Simulation summary

Formula & Method & ΔE for S(s) release [eV/atom] & Weight loss as sulfur in the first decomposition step [%] \\
\hline
roquesite (InCuS2) & r²SCAN & 1.16 & 13.2 \\